{"formula": "trigonal Cs3Pb2Br9", "sg": "P-3m1", "xc": "r2SCAN+rVV10", "L*": 36, "a* (CIELAB colour)": 9, "CIELAB yellow-blue coordinate b*": -17, "chroma (C*_ab)": 19}
{"formula": "LaMgPt2P2", "sg": "P-3m1", "xc": "r2SCAN", "L*": 68, "a* (CIELAB colour)": 2, "CIELAB yellow-blue coordinate b*": 2, "chroma (C*_ab)": 2}
{"formula": "Sc2MgPd4Ga", "sg": "R-3m", "xc": "r2SCAN", "L*": 69, "a* (CIELAB colour)": 4, "CIELAB yellow-blue coordinate b*": 7, "chroma (C*_ab)": 8}
{"formula": "Rh2ZnB", "sg": "R3m", "xc": "r2SCAN", "L*": 73, "a* (CIELAB colour)": 0.00, "CIELAB yellow-blue coordinate b*": 1, "chroma (C*_ab)": 1}